Computed values

LaTeF (space group C2/m)
functional: DFT (r2SCAN)
unit-cell volume (12 atoms): 345.8 Å³

Ca2NbO4 (space group I4/mmm)
functional: hybrid DFT (HSE06)
unit-cell volume: 187.6 Å³
number of atoms in the cell: 14

TiTa2Mo (space group Fm-3m)
functional: DFT (r2SCAN)
unit-cell volume: 271.7 Å³
number of atoms in the cell: 16

Hf2Ti2C3 (space group R-3m)
functional: DFT (PBEsol)
unit-cell volume (hexagonal axes): 266.9 Å³
number of formula units Z: 3
volume per atom: 12.71 Å³